First-principles data

Calculations on SmHoNCl3 (C2/m) with r²SCAN+rVV10 yield an average Bader volume of Sm of 17.0 Å3, an average Bader volume of Ho of 14.6 Å3, an average Bader volume of N of 16.9 Å3 and an average Bader volume of Cl of 28.9 Å3. Calculations on monoclinic LaPt2Si2 (P2_1/c, #14) with DFT-r2SCAN yield an average Bader volume of La of 20.0 Å3, an average Bader volume of Pt of 23.2 Å3 and an average Bader volume of Si of 12.7 Å3. Calculations on Ba2Mg15In2 (R-3m) with DFT-r2SCAN yield an average Bader volume of Ba of 31.8 Å3, an average Bader volume of Mg of 21.7 Å3 and an average Bader volume of In of 42.5 Å3. With DFT-r2SCAN, we obtain for orthorhombic Co6Ga5Ge (Cmmm, #65) an average Bader volume of Co of 11.7 Å3, an average Bader volume of Ga of 11.4 Å3 and an average Bader volume of Ge of 12.8 Å3. Calculations on trigonal AgF6LiZr (P-31c, #163) with DFT-r2SCAN yield an average Bader volume of Li of 3.0 Å3, an average Bader volume of Ag of 20.3 Å3, an average Bader volume of Zr of 9.9 Å3 and an average Bader volume of F of 15.7 Å3. With DFT-r2SCAN, we obtain for monoclinic Cu2Ga3Sr2 (C2/m, #12) an average Bader volume of Sr of 21.8 Å3, an average Bader volume of Cu of 22.5 Å3 and an average Bader volume of Ga of 24.7 Å3. With r²SCAN+rVV10, we obtain for monoclinic GeS2Sn (P2_1/m, #11) an average Bader volume of Sn of 22.3 Å3, an average Bader volume of Ge of 18.8 Å3 and an average Bader volume of S of 25.3 Å3. With DFT-r2SCAN, we obtain for orthorhombic Ba2Sn3Zn2 (Cmcm, #63) an average Bader volume of Ba of 28.6 Å3, an average Bader volume of Zn of 21.0 Å3 and an average Bader volume of Sn of 35.5 Å3. With DFT-r2SCAN, we obtain for monoclinic AgCu2Zn2 (C2/m, #12) an average Bader volume of Cu of 12.8 Å3, an average Bader volume of Ag of 16.7 Å3 and an average Bader volume of Zn of 12.6 Å3. With r²SCAN+rVV10, we obtain for monoclinic Cu2Te3Zr (C2/m, #12) an average Bader volume of Cu of 15.1 Å3, an average Bader volume of Zr of 14.8 Å3 and an average Bader volume of Te of 34.6 Å3. With DFT-r2SCAN, we obtain for kieserite (MgSO4·H2O) an average Bader volume of Mg of 4.7 Å3, an average Bader volume of H of 1.6 Å3, an average Bader volume of S of 3.4 Å3 and an average Bader volume of O of 15.5 Å3. With DFT-r2SCAN, we obtain for tetragonal F4HgRb2 (I4/mmm, #139) an average Bader volume of Rb of 27.1 Å3, an average Bader volume of Hg of 17.2 Å3 and an average Bader volume of F of 17.1 Å3. With DFT-r2SCAN, we obtain for orthorhombic AsCr2P (Pmmn, #59) an average Bader volume of Cr of 10.4 Å3, an average Bader volume of As of 21.7 Å3 and an average Bader volume of P of 19.8 Å3. With r²SCAN+U, we obtain for trigonal As2CsO8Pu (P-3, #147) an average Bader volume of Cs of 38.6 Å3, an average Bader volume of Pu of 14.8 Å3, an average Bader volume of As of 8.3 Å3 and an average Bader volume of O of 17.8 Å3. With DFT-r2SCAN, we obtain for triclinic Au5Cu2Pd2 (P-1, #2) an average Bader volume of Pd of 15.3 Å3, an average Bader volume of Cu of 11.7 Å3 and an average Bader volume of Au of 17.5 Å3. With r²SCAN+rVV10, we obtain for tetragonal BrCl3Ra2 (P-4m2, #115) an average Bader volume of Ra of 31.0 Å3, an average Bader volume of Br of 39.2 Å3 and an average Bader volume of Cl of 34.6 Å3. With DFT-r2SCAN, we obtain for tetragonal F13H4PSr2 (P4_122, #91) an average Bader volume of Sr of 16.1 Å3, an average Bader volume of P of 2.1 Å3, an average Bader volume of H of 0.9 Å3 and an average Bader volume of F of 15.4 Å3. With DFT-r2SCAN, we obtain for rhombohedral Ba3LiO6Pt (R-3c, #167) an average Bader volume of Li of 3.6 Å3, an average Bader volume of Ba of 22.9 Å3, an average Bader volume of Pt of 11.6 Å3 and an average Bader volume of O of 14.4 Å3. Calculations on monoclinic CsF6K2V (P2_1/c, #14) with r²SCAN+U yield an average Bader volume of Cs of 35.8 Å3, an average Bader volume of K of 19.7 Å3, an average Bader volume of V of 7.8 Å3 and an average Bader volume of F of 16.5 Å3. With DFT-r2SCAN, we obtain for monoclinic NbO6TiY (P2_1/c, #14) an average Bader volume of Y of 11.9 Å3, an average Bader volume of Ti of 7.2 Å3, an average Bader volume of Nb of 9.1 Å3 and an average Bader volume of O of 12.9 Å3. Calculations on cubic AlRh2Sc (Fm-3m, #225) with DFT-r2SCAN yield an average Bader volume of Sc of 9.2 Å3, an average Bader volume of Rh of 21.3 Å3 and an average Bader volume of Al of 7.3 Å3. With DFT-r2SCAN, we obtain for monoclinic AgCu2Mg8 (C2/m, #12) an average Bader volume of Mg of 10.6 Å3, an average Bader volume of Cu of 36.0 Å3 and an average Bader volume of Ag of 49.6 Å3. Calculations on CsLiZrBr6 (P-31c) with r²SCAN+rVV10 yield an average Bader volume of Cs of 39.4 Å3, an average Bader volume of Li of 3.8 Å3, an average Bader volume of Zr of 12.7 Å3 and an average Bader volume of Br of 39.8 Å3. Calculations on rhombohedral B36CMg3Si9 (R3m, #160) with DFT-r2SCAN yield an average Bader volume of Mg of 6.0 Å3, an average Bader volume of Si of 13.1 Å3, an average Bader volume of B of 9.2 Å3 and an average Bader volume of C of 14.4 Å3. With DFT-r2SCAN, we obtain for orthorhombic Ca2Mg5Pt3 (Cmc2_1, #36) an average Bader volume of Ca of 14.3 Å3, an average Bader volume of Mg of 8.8 Å3 and an average Bader volume of Pt of 45.7 Å3. With DFT-r2SCAN, we obtain for orthorhombic NiS3U (Pnma, #62) an average Bader volume of Ni of 10.9 Å3, an average Bader volume of U of 18.4 Å3 and an average Bader volume of S of 21.3 Å3. With r²SCAN+U, we obtain for orthorhombic BaNpO3 (Pnma, #62) an average Bader volume of Ba of 24.1 Å3, an average Bader volume of Np of 16.3 Å3 and an average Bader volume of O of 15.1 Å3. With DFT-r2SCAN, we obtain for Cs (Im-3m) an average Bader volume of Cs of 120.2 Å3. Calculations on Ba2AgAu3Bi4 (P-4m2) with r²SCAN+rVV10 yield an average Bader volume of Ba of 28.7 Å3, an average Bader volume of Ag of 23.1 Å3, an average Bader volume of Au of 28.3 Å3 and an average Bader volume of Bi of 30.1 Å3. Calculations on orthorhombic Pd2Si3Y2 (Cmcm, #63) with DFT-r2SCAN yield an average Bader volume of Y of 15.0 Å3, an average Bader volume of Pd of 19.2 Å3 and an average Bader volume of Si of 19.3 Å3. With DFT-r2SCAN, we obtain for Mn3Ni3Sn2 (R3m) an average Bader volume of Mn of 12.2 Å3, an average Bader volume of Ni of 13.6 Å3 and an average Bader volume of Sn of 18.2 Å3. Calculations on orthorhombic InLaNi4 (Cmmm, #65) with DFT-r2SCAN yield an average Bader volume of La of 20.5 Å3, an average Bader volume of Ni of 14.0 Å3 and an average Bader volume of In of 18.5 Å3.